{"formula": "SrAuSn3", "sg": "#107", "xc": "PBEsol", "lowest optical phonon at the zone centre (negative if imaginary) [cm⁻¹]": 35.74, "resistivity from phonons at 300 K (in the basal plane) [μΩ cm]": 23.01, "resistivity from phonons at 300 K (along c) [μΩ cm]": 116.4, "electron-phonon coupling constant λ": 0.618, "electrons' mean free path at 300 K [nm]": 6.989}
{"formula": "Hf2Ti2Ru", "sg": "#166", "case": "cell parameters taken from Ti2Nb2Ru", "xc": "PBEsol", "lowest optical phonon at the zone centre (negative if imaginary) [cm⁻¹]": 124.9}
{"formula": "La2CdSi", "sg": "#225", "xc": "PBEsol", "lowest optical phonon at the zone centre (negative if imaginary) [cm⁻¹]": 107.1, "electron-phonon coupling constant λ": 0.554, "electrons' mean free path at 300 K [nm]": 4.493}
{"formula": "Mg2Ru3In", "sg": "#65", "xc": "HSE06", "lowest optical phonon at the zone centre (negative if imaginary) [cm⁻¹]": -159.0}
{"formula": "CaSbO2Cl", "sg": "#11", "xc": "r2SCAN", "lowest optical phonon at the zone centre (negative if imaginary) [cm⁻¹]": 87.52, "mean electronic relative permittivity": 3.650, "long-wavelength refractive index (mean over directions)": 1.910}
{"formula": "A15 Mo3Ir", "case": "under an applied pressure of 7.5 GPa", "xc": "MACE-MPA-0 (machine-learned potential)", "lowest optical phonon at the zone centre (negative if imaginary) [cm⁻¹]": 27.56}
{"formula": "Mn4TlAl", "sg": "#65", "xc": "HSEsol", "lowest optical phonon at the zone centre (negative if imaginary) [cm⁻¹]": -36.95}
{"formula": "RuPd5", "sg": "P-62m", "case": "+3% uniaxial strain along [11-20], other dimensions held", "xc": "r2SCAN", "lowest optical phonon at the zone centre (negative if imaginary) [cm⁻¹]": 86.65}
{"formula": "Y2PtCd", "sg": "#225", "xc": "LDA", "lowest optical phonon at the zone centre (negative if imaginary) [cm⁻¹]": 37.17}
{"formula": "HfRhPtZn", "sg": "#119", "xc": "HSE06", "lowest optical phonon at the zone centre (negative if imaginary) [cm⁻¹]": 130.4}
{"formula": "Mo2VN3", "sg": "#38", "xc": "PBEsol", "lowest optical phonon at the zone centre (negative if imaginary) [cm⁻¹]": 157.4, "electron-phonon coupling constant λ": 0.572, "electrons' mean free path at 300 K [nm]": 5.075}
{"formula": "CaNiCu2", "sg": "#160", "xc": "HSE06", "lowest optical phonon at the zone centre (negative if imaginary) [cm⁻¹]": 85.92}
{"formula": "scheelite-type ScVO4", "case": "(110)-plane biaxial strain: -1%", "xc": "PBEsol", "lowest optical phonon at the zone centre (negative if imaginary) [cm⁻¹]": 172.1, "mean electronic relative permittivity": 6.190, "long-wavelength refractive index (mean over directions)": 2.488}
{"formula": "Ba2OsInO6", "sg": "#225", "xc": "r2SCAN", "remark": "not the ground state", "lowest optical phonon at the zone centre (negative if imaginary) [cm⁻¹]": 61.99}
{"formula": "CdMg2SeTe2", "sg": "#119", "xc": "PBEsol", "lowest optical phonon at the zone centre (negative if imaginary) [cm⁻¹]": 36.61}
{"formula": "Fe9Co2Pd", "sg": "#123", "xc": "EAM (force field)", "lowest optical phonon at the zone centre (negative if imaginary) [cm⁻¹]": 105.3}